Within PBEsol, Cd2SSe [C2/m] is found to have a mean distance d_avg of the 6 nearest atoms from the Cd site of 2.759 angstrom.